Simulation summary

Formula	Space group	Method	Net magnetic moment [μB per formula unit]
ZnCa₃O₄	#167	r2SCAN	0.00